Computed values

PBEsol gives orthorhombic ZrNiCoSi2 [F222] a formation enthalpy of -0.88 eV per atom.

PET-OMat-S (machine-learned potential) predicts that NaC2N3 [Pnma] has a formation enthalpy of -0.14 eV per atom.

r2SCAN gives tetragonal Pd9Mn2Br [P-4m2] a formation enthalpy of -0.25 eV per atom.

r2SCAN predicts that monoclinic K2PdN4O12 [P21/c] has a formation enthalpy of -0.72 eV per atom.

AM05 predicts that monoclinic ordered Ga0.75Al0.25P0.75As0.25 [Cm] (remark: doubtful: it includes the strain energy of another functional's geometry) has a formation enthalpy of -0.41 eV per atom.

r2SCAN gives orthorhombic TaGeAs [Pnma] a formation enthalpy of -0.34 eV per atom.

r2SCAN gives Ca2TaTe4 [Pbam] a formation enthalpy of -1.09 eV per atom.

PBEsol predicts that tetragonal ordered CaAl0.5Ga0.5N [I-4m2] has a formation enthalpy of -0.85 eV per atom.

PET-MAD-S 1.6 (machine-learned potential) predicts that cubic AgLuKFrCl6 [F-43m] has a formation enthalpy of -2.11 eV per atom.

LDA predicts that BiInO3 [P63/mmc] (remark: doubtful: it includes the strain energy of another functional's geometry) has a formation enthalpy of -1.65 eV per atom.

r2SCAN+rVV10 gives monoclinic GaBaSb3 [Cc] a formation enthalpy of -0.51 eV per atom.

r2SCAN predicts that monoclinic Ge11RuSi12O48 [C2] has a formation enthalpy of -2.29 eV per atom.

r2SCAN+D4 predicts that tellurantimony (antimony telluride) has a formation enthalpy of -0.13 eV per atom. When Sb2Te3 (R-3m) is measured, the formation enthalpy is -56.5 kJ/mol (rhombohedral, 298 K).

LAK gives hexagonal chromium disilicide a formation enthalpy of -0.08 eV per atom. As measured, it has a formation enthalpy of -100.5 kJ/mol (hexagonal, 298 K).

r2SCAN+rVV10 predicts that Rb3UPu2Se6 [C2/m] has a formation enthalpy of -1.76 eV per atom.

r2SCAN+rVV10 gives ZnRh2SiS6 [P42/nmc] a formation enthalpy of -0.65 eV per atom.

PBEsol gives MnPdPt2O6 [Cmmm] (remark: not the ground state) a formation enthalpy of -0.77 eV per atom.

r2SCAN predicts that Cs2BaHgF6 [Fm-3m] has a formation enthalpy of -2.88 eV per atom.

r2SCAN+rVV10 predicts that LiZrAsO5 [C2/c] has a formation enthalpy of -2.49 eV per atom.

HSE06 predicts that orthorhombic VMg2As3 [Cmc21] has a formation enthalpy of -0.32 eV per atom.

r2SCAN gives orthorhombic PtRh4Fe3 [Pmma] a formation enthalpy of -0.13 eV per atom.

r2SCAN predicts that CsTlTe [P21/m] has a formation enthalpy of -0.84 eV per atom.

RPA@r2SCAN gives tetragonal Ru2VSi [P4/mmm] a formation enthalpy of -0.51 eV per atom.

r2SCAN predicts that tetragonal IrFe2W [P4/mmm] has a formation enthalpy of -0.02 eV per atom.